Computed values

When MgNiVO(PO4)2 (#62) is calculated with r2SCAN+U, the me* is 9.40 m₀.
We ran r²SCAN on Y3CuGeS7 (#173) and found that its 1D u_rms(Y) at 298 K is 0.091 Å, its 1D u_rms(Cu) at 298 K is 0.110 Å, its 1D u_rms(Ge) at 298 K is 0.082 Å and its 1D u_rms(S) at 298 K is 0.089 Å.
When ScCuBeP2 (#156) is calculated with r²SCAN, the Cu quadrupolar coupling magnitude is 6.90 MHz, the highest nuclear quadrupole resonance frequency of copper is 3.45 MHz, the Vzz(Be) is -0.04 ×10²¹ V/m², the η of the EFG at Be is 0.00, the Be quadrupolar coupling magnitude is 0.056 MHz and the highest nuclear quadrupole resonance frequency of beryllium is 0.028 MHz.
When the (001) surface of orthorhombic-I HfO2 (Pbca) (ending in O over O and Hf, from the bulk band edges) is calculated with r²SCAN, the E_vac − E_VBM is 8.35 eV.
When Cs2AgSnCl6 (#139) is calculated with r2SCAN+rVV10, the nearest-neighbour Sn–Cl distance is 2.61 Å, the nearest-neighbour Ag–Cl distance is 2.63 Å and the nearest-neighbour Cs–Cl distance is 3.71 Å.
When LuIn3 (#221) is calculated with r²SCAN, the elastic stiffness constant C11 is 92.8 GPa, the elastic stiffness constant C12 is 47.2 GPa and the elastic stiffness constant C44 is 26.0 GPa.
We ran r²SCAN on Rh4Sn3Te (#6) and found that its Re(ε) at 633 nm is 5.3 and its ε″(633 nm) is 23.
When Zr3Zn5 (#63) is calculated with r²SCAN, the bandwidth of hyperbolic dispersion is 0.00 eV and the mean ε2 over 800–2500 nm (interband only, no Drude term) is 42.
When fcc Pt(100) deposited on orthorhombic PtO2(110) is calculated with r2SCAN+rVV10, the shortest nearest-neighbour distance across the interface is 1.98 Å and the interfacial dipole is -1.35 eV.
When Cd4BeS5 (#82) is calculated with r²SCAN, the computed EP at the smallest direct gap is 8.70 eV.
When MgBe2SeS2 (#9) (+1.2% strain applied along the [001] axis) is calculated with HSE06, the lowest q = 0 optical phonon frequency ν_opt (minus sign if imaginary) is 95.38 1/cm.
When Zr2Au3Ga (#25) is calculated with r²SCAN (remark: metallic, and in good metals electrons carry most of the heat), the bulk-to-shear modulus ratio is 2.74, the longitudinal sound velocity is 4.09 km s⁻¹, the transverse sound velocity is 2.03 km s⁻¹, the average sound velocity is 2.27 km s⁻¹, the Debye temperature is 257 K and the minimum lattice thermal conductivity is 0.65 W/m·K.
We ran TASK on CsRbIn2I4 (#5) (remark: doubtful) and found that its me* is 0.52 m₀.
We ran r²SCAN on Pt6AuZn (P4/mmm) and found that its Vzz(Zn) is -0.85 ×10²¹ V/m², its η of the EFG at Zn is 0.00, its Zn quadrupolar coupling magnitude is 2.52 MHz and its highest nuclear quadrupole resonance frequency of zinc is 0.756 MHz.
We ran HSE06+D3(BJ) on SiGe3S8 (I-42m) and found that its V/N is 21.1 Å³/atom.
When Sr3Al2As4 (#15) is calculated with r²SCAN, the orientationally averaged electronic relative permittivity εr,∞ is 7.981 and the zero-frequency electronic refractive index (directional average) is 2.825.